Simulation summary

PBEsol+D3(BJ) predicts that BiSbTe3 (R3m, No. 160) has a unit cell volume (hexagonal axes) of 474.7 Å³ and a number of formula units Z of 3.